PBEsol predicts that Mn4Co3Ni in Amm2 has a ΔE_f of 0.01 eV/atom. r2SCAN gives NaNi4P3 in P4/mmm an ε″ (interband, 0.5 eV) of 55, an ε″ (interband, 0.75 eV) of 29, an ε″ (interband, 1 eV) of 30, an ε″ (interband, 1.25 eV) of 23, an ε″ (interband, 1.5 eV) of 16 and an ε″ (interband, 2 eV) of 8.0.